First-principles data

| Compound | Symmetry | Theory | Result |
|---|---|---|---|
| Rb3Zn6Ge2Sb4 | I4/mmm | r2SCAN+rVV10 | volume of the conventional unit cell (Z = 2) 794.4 Å³; volume per atom 26.48 Å³ |
| Ta4RuRh3Ga2Al2 | Imm2 | r2SCAN | unit cell volume (24 atoms) 362.6 Å³ |
| LaPtAlSi2 | I4mm | SCAN+rVV10 | unit-cell volume 186.1 Å³; number of formula units Z 2 |
| SrCuCrF7 | Imma | r2SCAN | volume of the conventional unit cell 554.4 Å³; number of formula units Z 4 |
| SnSiGe2 | Cm | PBEsol | cell volume V 588.4 Å³; number of atoms in the cell 24; volume per atom 24.52 Å³ |
| La2Ni4Sb2CN | C2/m | BEEF-vdW | unit cell volume (20 atoms) 341.1 Å³ |
| Sn2InSbSe5 | Cmc21 | r2SCAN+rVV10 | cell volume V (Z = 4) 984.8 Å³; volume per atom 27.36 Å³ |
| BaFeRuGe2 | I-4m2 | r2SCAN | unit-cell volume (10 atoms) 211.5 Å³ |